DFT results

r2SCAN predicts that La3NiPt2In3 (P-62m) has an electron–phonon coupling constant λ of 0.84, a percentage of the electron-phonon coupling constant λ from the three lowest branches of 17 %, a superconducting T_c of 4.9 K, a superconducting critical temperature T_c (anisotropic calculation) of 5.2 K, a T_c^McMillan of 5.1 K and a Tc (Allen-Dynes) of 5.3 K. HSE06 gives RbHgClF2 (P4/mmm) a calculated band gap E_g of 1.68 eV. r2SCAN+U+rVV10 predicts that triclinic Cl6 Mn1 Rb1 Se1 (P1, #1) has a m*_DOS (electrons) of 4.3 m₀, an effective density of states for electrons at T = 300 K of 2.2e+20 cm⁻³, an energy distance to the next-lowest conduction band with the same spin orientation of 2.03 eV, an opposite-spin CB edge relative to the overall CB minimum of 1.77 eV, a hole effective mass m_h* of 4.5 m₀ and a valence-band density-of-states effective mass of 6.2 m₀. r2SCAN predicts that orthorhombic Ir1 Ti3 (Immm, #71) has an imaginary part of the interband dielectric function at 3 eV of 16 and an imaginary part of the interband dielectric function at 5 eV of 12.